Computed values

Formula & Space group & Theory & Remark & Result \\
\hline
zirconium disulfide & #186 & r2SCAN and r2SCAN+rVV10 & signs depend on the cell's orientation & purely electronic Pockels coefficient r33 1.59 pm/V; purely electronic Pockels coefficient r51 -0.09 pm/V; purely electronic Pockels coefficient r13 -0.04 pm/V \\
potassium calcium carbonate fluoride & #187 & r2SCAN & signs depend on the cell's orientation & purely electronic Pockels coefficient r22 -1.56 pm/V \\